When monoclinic C4HfNb2Ti [#12] is calculated with PBE, the unit cell volume is 181.7 Å³ and the number of atoms in the cell is 16.
When Cu4SnSiS6 [Cm] is calculated with r²SCAN, the volume of the conventional unit cell is 448.9 Å³ and the number of formula units Z is 2.
We ran PBEsol on cubic Br3KYb [#221] and found that its unit-cell volume (5 atoms) is 171.0 Å³ and its volume per atom is 34.20 Å³.
We ran revTPSS on alabandite (manganese(II) sulfide) and found that its conventional cell volume is 134.3 Å³, its number of atoms in the cell is 8 and its volume per atom is 16.79 Å³.